Computed values

compound, space group, case, theory, remark, result
MgSn2Sb2, Cmc21, -, MACE-MPA-0 (machine-learned potential), -, wavenumber of the lowest-lying optical phonon at the Brillouin zone centre (negative if imaginary) 28.43 cm^-1
Sr8Sb5Br, "I-4, tetragonal", -, r2SCAN+rVV10, -, principal component of the electric field gradient at the bromine site -0.28 ×10²¹ V/m²; electric field gradient asymmetry η at the bromine nucleus 0.00; magnitude of C_Q(Br) 2.07 MHz; highest zero-field quadrupole resonance frequency of the Br nuclei 1.03 MHz
pyrochlore Dy2Tc2O7, -, -, HSE06, 4f levels left out, theoretical energy band gap 2.9 eV
NiCu3, Cmmm, -, r2SCAN, -, average Bader volume of Ni 11.2 Å^3; average Bader volume of Cu 11.2 Å^3
CoCuCrS4, P222, -, r2SCAN+rVV10, doubtful, formation enthalpy -0.5 eV/atom
LaBS3, "Pna21, orthorhombic", n-type conduction, r2SCAN + spin-orbit coupling, -, Seebeck coefficient at 900 K and a carrier concentration of 1e+18 cm⁻³ -800 μV K⁻¹; Seebeck coefficient at 900 K and a carrier concentration of 1e+19 cm⁻³ -602 μV K⁻¹; Seebeck coefficient at 900 K and a carrier concentration of 1e+20 cm⁻³ -403 μV K⁻¹; Seebeck coefficient at 900 K and a carrier concentration of 1e+21 cm⁻³ -203 μV K⁻¹
TiNbMoCu, "F-43m, cubic", "ε_biax = +1% in the (001) plane, all other strains zero", HSEsol, without LO-TO splitting, highest phonon wavenumber at q = 0 (without LO–TO splitting) 238 cm^-1
cassiterite (stannic oxide), -, N_O–V_O pair, r2SCAN, N_O–v_O(+6) may not be converged; the host may rearrange around N_O–v_O(+6), (+6/+2) transition level above the valence band -0.80 eV
NiRu3Al4, "Pmmm, orthorhombic", -, r2SCAN, -, ε_2^inter(0.5 eV) 55; ε_2^inter(0.75 eV) 36; ε_2^inter(1 eV) 16; ε_2^inter(1.25 eV) 10; ε_2^inter(1.5 eV) 10; ε_2^inter(2 eV) 12
K2HAsO4·6H2O, "Cc, monoclinic", -, r2SCAN, signs depend on the cell's orientation, ionic Pockels tensor component r51^ion 1.05 pm/V; ionic Pockels tensor component r31^ion 0.91 pm/V; ionic Pockels tensor component r33^ion -1.14 pm/V; ionic Pockels tensor component r13^ion 0.78 pm/V; ionic Pockels tensor component r23^ion 0.61 pm/V; ionic Pockels tensor component r53^ion 0.40 pm/V
Ti4SnSiC2, "P-6m2, hexagonal", -, r2SCAN, -, ε′(633 nm) 6.6; imaginary permittivity ε″ at 633 nm 17
MgAlSiN3, "P21, monoclinic", -, PET-MAD-S 1.6 (machine-learned potential), -, wavenumber of the lowest-lying optical phonon at the Brillouin zone centre (negative if imaginary) 241.3 cm^-1
La2IrO5(101) surface, "I4/m, tetragonal", O termination above O and La, r2SCAN, -, theoretical E_g(surface) 0.18 eV
Pd5Ag2Zn, "I4/mmm, tetragonal", -, r2SCAN, -, Drude plasma frequency 5.03 eV; √⟨v_F²⟩ 4.75 ×10⁵ m/s; product of electrical resistivity ρ and carrier mean free path λ 10.5 ×10⁻¹⁶ Ω m²; minimum plasma frequency 4.94 eV; maximum Drude plasma frequency 5.08 eV; resistivity–mean free path product along the best axis 9.90 ×10⁻¹⁶ Ω m²
MgInAlTe4, "I-4, tetragonal", [100] axis strained uniaxially by -1%, HSE06, -, theoretical energy band gap 2.2 eV
Pt2Co3Si4, "P3m1, trigonal", -, PET-OMat-S (machine-learned potential), -, V/N 14 A^3/atom
Sc5Se5S2, "C2/m, monoclinic", -, r2SCAN, -, Fermi-level DOS projected onto Sc 3d orbitals (per eV per Sc atom) 0.43; Fermi-level DOS projected onto Se 4p orbitals (per eV per Se atom) 0.029; Fermi-level DOS projected onto S 3p orbitals (per eV per S atom) 0.020
tetragonal lutetium pyrogermanate, -, "Lu vacancy diffusion, ion charge: 3, path: the easiest", r2SCAN on a learned potential's paths, -, activation energy for migration 2.60 eV
CuAlTeSe, I212121, -, r2SCAN, -, powder SHG coefficient 8.93 pm/V; maximum SHG coefficient d for parallel pump and harmonic polarizations 12.2 pm/V; Miller δ 0.028 pm/V
Te2AsPSe, C2/m, -, PET-OMAD-S+D3(BJ) (machine-learned potential), -, V/N 23 A^3/atom
SrCoGe2O6, "C2/c, monoclinic", 300 K, r2SCAN+U, -, phonon frequency below which 50% of the heat is carried 57 cm^-1; phonon frequency below which 90% of the heat is carried 174 cm^-1
amorphous Al2Ti2O7 on a Si substrate, -, -, r2SCAN, a learned potential made the glass; this method failed its lab check, dielectric layer mass density 3.139 g/cm^3; ε_∞ of the gate dielectric 3.646
ScRu4Ga4, "I4/mmm, tetragonal", -, r2SCAN, -, ω_max(Γ) without LO-TO splitting 293 cm^-1; min. optical phonon freq. -58 cm^-1
CdIn4As4S, "R3m, rhombohedral", -, r2SCAN, without LO-TO splitting, highest phonon wavenumber at q = 0 (without LO–TO splitting) 304 cm^-1